Computed values

r2SCAN gives rhombohedral Ag2 Au1 Ca4 In1 in R-3m a bulk modulus of 44 GPa.

r2SCAN gives Y3Ir2Au in P4/mmm a density of 11.2 g/cm³.